With an estimate of Ce³⁺'s light (r2SCAN+U ΔSCF and a learned potential's force constants, scaled to measurement), we obtain for tetragonal LiGdMgSiO4F2 (space group No. 142) (remark: in a strongly distorted host) an estimated Ce³⁺ 5d→4f emission energy of 2.72 eV.